Compound; Symmetry; Theory; Result
Hf4FeCu3; Pmmm; r²SCAN; "G-modulus 45.8 GPa; elastic modulus 124 GPa; lateral contraction ratio ν 0.35; ρ 12.1 g/cm^3; bulk modulus (K) 137 GPa; AU 0.26"
PbPo; Fm-3m; r²SCAN; "G-modulus 24 GPa; elastic modulus 60 GPa"